Calculated properties

Formula & Symmetry & System & Theory & Remark & Result \\
\hline
Bi$_{3}$InS$_{6}$ & R$\bar{3}$m, rhombohedral & 0% unlike-species pairs, R$\bar{3}$m ordering & HSE06+D3(BJ) & doubtful: it includes the strain energy of another functional's geometry & E − E(R3m ordering) 14.27 meV per atom \\
Cs$_{3}$Pm$_{2}$BiSe$_{6}$ & C2/m, monoclinic & - & r2SCAN+rVV10 shifted to the HSE06 gap & 4f levels left out & direct optical absorption onset E$_{onset}$ at 1 μm⁻¹ 3.27 eV; calculated absorption onset energy minus bandgap 0.33 eV; direct optical absorption onset E$_{onset}$ at 10 μm⁻¹ 3.45 eV; absorption coefficient at 589 nm from direct transitions 0.00 per μm; ideal solar conversion efficiency of a 0.5 micron thick PV cell without phonon-assisted absorption 2.2 % \\
Sr$_{3}$Pt$_{8}$Ge & R3m, rhombohedral & - & DFT (r2SCAN) & - & interband imaginary permittivity ε″ at 3 eV 12; interband imaginary permittivity ε″ at 5 eV 5.9 \\
CsIn$_{2}$ & Pm$\bar{3}$m, cubic & - & DFT (r2SCAN) & - & ΔE$_{f}$ -0.24 eV per atom \\
Sr$_{3}$SnS$_{4}$ & I4/mmm, tetragonal & (101) facet, outermost layer a half layer of SnS, subsurface SrS, from the bulk band edges & hybrid DFT (HSE06) & - & surface ionization potential (IP) 4.43 eV \\
LaCuMgSe$_{3}$ & P2$_{1}$/m, monoclinic & evaluated at temperature T = 300 K & DFT (r2SCAN) & - & cubic force at classical thermal amplitudes (% of harmonic) 21; four-phonon scattering as a percentage of all scattering of heat-carrying phonons 7; percent of lattice heat conduction due to interband phonon tunneling 10 \\
Rb$_{3}$Ce$_{2}$YSe$_{6}$ & C2/m, monoclinic & - & r2SCAN+rVV10 & - & average Bader volume of Rb 28.7 Å3; average Bader volume of Ce 21.5 Å3; average Bader volume of Y 15.7 Å3; average Bader volume of Se 39.8 Å3 \\
double perovskite Sr$_{2}$YSbO$_{6}$ & - & Y vacancy & r2SCAN with HSE06 band edges & - & trap level E$_{t}$ − E$_{v}$ (3+/+) 1.06 eV; trap depth E$_{c}$ − E$_{t}$ (3+/+) 4.71 eV; trap level E$_{t}$ − E$_{v}$ (+/0) 1.32 eV; trap depth E$_{c}$ − E$_{t}$ (+/0) 4.45 eV; trap level E$_{t}$ − E$_{v}$ (2-/3-) 1.80 eV; trap depth E$_{c}$ − E$_{t}$ (2-/3-) 3.97 eV \\
Rb$_{2}$PdC$_{2}$ & P$\bar{3}$m1, trigonal & - & r2SCAN + SOC & - & Seebeck coefficient S$_{a}$ of the undoped material at 900 K -1008 uV/K; Seebeck coefficient S$_{c}$ of the undoped material at 900 K 95 uV/K \\
V$_{6}$PtSi & Pm$\bar{3}$, cubic & - & DFT (r2SCAN) & - & real permittivity ε′ at 633 nm -15; ε$_{2}$ at 633 nm 38 \\
ScAlF$_{6}$ & Fm$\bar{3}$m, cubic & holes & r2SCAN + SOC & - & (PF/τ)_max (300 K) 37 ×10¹⁰ W/(m K² s); (PF/τ)_max (600 K) 53 ×10¹⁰ W/(m K² s); (PF/τ)_max (900 K) 58 ×10¹⁰ W/(m K² s) \\
FeF2 & - & (001) film, about 10 Å thick & hybrid DFT (HSE06) & not the ground state; doubtful: the result may owe much to the strain of another method's geometry & electron affinity χ 2.78 eV \\
Rb$_{2}$BiPuO$_{6}$ & Fm$\bar{3}$m, cubic & - & r2SCAN+U & - & abs(m$_{spin}$) on Pu (SOC) 1.31 μB \\
Fr$_{3}$IrH$_{6}$ & Fm$\bar{3}$m, cubic & - & DFT (r2SCAN) & - & V$_{zz}$ at the Ir nucleus 0.00 ×10²¹ V/m²; V$_{zz}$ at the H nucleus 1.31 ×10²¹ V/m²; quadrupole asymmetry parameter for hydrogen 0.00; magnitude of C$_{Q}$(H) 0.091 MHz; highest zero-field quadrupole resonance frequency of the H nuclei 0.068 MHz \\
Ca$_{3}$Mg$_{2}$Fe(CO$_{3}$)$_{6}$ & P$\bar{1}$, triclinic & - & r2SCAN+U & - & vibrational free energy F$_{vib}$ at T = 50 K 105 meV per atom; vibrational free energy F$_{vib}$ at T = 100 K 104 meV per atom; vibrational free energy F$_{vib}$ at T = 200 K 96 meV per atom; vibrational free energy F$_{vib}$ at T = 298 K 83 meV per atom; vibrational free energy F$_{vib}$ at T = 600 K 11 meV per atom; vibrational free energy F$_{vib}$ at T = 1000 K -132 meV per atom \\
Ga3AlSb4 & P-43m & - & r2SCAN+rVV10 & - & Ga RMS displacement per axis at 0 K 0.045 Å; Al RMS displacement per axis at 0 K 0.054 Å; Sb RMS displacement per axis at 0 K 0.039 Å \\
LiLa2Pt4Si3 & P-4m2 & - & DFT (r2SCAN) & - & V$_{zz}$ at the Li nucleus 0.14 ×10²¹ V/m²; quadrupole asymmetry parameter for lithium 0.00; magnitude of C$_{Q}$(Li) 0.134 MHz; highest zero-field quadrupole resonance frequency of the Li nuclei 0.067 MHz; V$_{zz}$ at the La nucleus -7.04 ×10²¹ V/m²; quadrupole asymmetry parameter for lanthanum 0.03 \\
Hf3ZrO8 & P-1 & - & GW (G0W0@r2SCAN) & - & calculated direct band gap 6.04 eV; QP renormalization factor Z$_{VBM}$ 0.77; Z factor at the conduction band edge 0.82; calculated E$_{g}$ (with SOC) 5.97 eV; calculated direct band gap with SOC 6.04 eV \\
Ta$_{2}$Ni$_{3}$PdAu$_{2}$ & Ibam, orthorhombic & 25% unlike-species pairs, Ibam ordering & EAM (force field) & doubtful: it relaxed to a cell whose proportions differ from the given one's by over 8% & average volume per atom 14.7 Å3/atom \\
BaIrZn$_{2}$Ge & P4/mmm, tetragonal & - & DFT (r2SCAN) & - & average volume per atom 22.7 Å3/atom \\
CdHg$_{2}$Be$_{2}$Te$_{5}$ & R3m, rhombohedral & - & PET-OMAD-S (machine-learned potential) & - & bulk modulus K 45 GPa \\
InAl$_{2}$P$_{3}$ & Cc, monoclinic & - & optB88-vdW & - & calculated band gap E$_{g}$ 1.84 eV \\
Si2CN4 & Aea2 & - & DFT (r2SCAN) & doubtful & hole eff. mass (directional harmonic avg.) 2.022 m0 \\
IrF$_{3}$ & Fd$\bar{3}$m, cubic & evaluated at temperature T = 300 K & DFT (r2SCAN) & - & cutoff frequency for 50% of the phonon heat transport in 100 nm grains 64 cm-1; cutoff frequency for 90% of the phonon heat transport in 100 nm grains 212 cm-1 \\